Simulation summary

With r2SCAN+rVV10, we obtain for I4/mmm MoSi₂(001) on Pnma PrScO₃(001) a shortest distance across the interface of 1.70 Å and an interface dipole (ID) of 2.22 eV.
Calculations on I4/mcm Mo₅Ge₃(110) on Fm3̄m HfO₂(110) with r2SCAN+rVV10 yield a shortest distance across the interface of 2.08 Å and an interface dipole (ID) of 1.55 eV.
Calculations on P63/mmc Ti2GaC(0001) on C2/m Ni3Sn4(100) with r2SCAN+rVV10 yield a shortest distance across the interface of 2.32 Å.
With r2SCAN+rVV10, we obtain for R-3m MoB2(10-14) on P21/c Ba2Bi2O5(100) a shortest distance across the interface of 1.41 Å and an interface dipole (ID) of 1.42 eV.
With r2SCAN+rVV10, we obtain for R3̄m Bi(011̄2) on Pm3̄m BaSnO₃(100) a shortest distance across the interface of 2.43 Å and an interface dipole (ID) of -0.376 eV.
Calculations on I4/mcm Nb₅Si₃(110) on F4̄3m InP(110) with r2SCAN+rVV10 yield a shortest distance across the interface of 2.49 Å and an interface dipole (ID) of -0.78 eV.
With r2SCAN+rVV10, we obtain for P6₃/mmc Ti(0001) on P4̄m2 InGaAs₂(100) [zincblende (110)] a shortest distance across the interface of 2.44 Å and an interface dipole (ID) of 0.22 eV.
Calculations on P-62m TaN(11-20) on Pm-3m BaSnO3(100) with r2SCAN+rVV10 yield a shortest distance across the interface of 2.09 Å.
With r2SCAN+rVV10, we obtain for I4₁/amd Mo₂N(001) on F4̄3m BeS(100) a shortest distance across the interface of 1.61 Å and an interface dipole (ID) of -0.515 eV.
With r2SCAN+rVV10, we obtain for Pnma TiSi(110) on F-43m InP(110) a shortest distance across the interface of 2.25 Å and an interface dipole (ID) of -0.37 eV.
Calculations on P4₂/nmc HfO₂(001) on Cmc2₁ SrBi₂Ta₂O₉(100) with r2SCAN+rVV10 yield a shortest distance across the interface of 2.12 Å.
Calculations on C2/c Pd₅B₂(100) on P6₃/mmc LiO(112̄0) with r2SCAN+rVV10 yield a shortest distance across the interface of 1.95 Å and an interface dipole (ID) of 0.204 eV.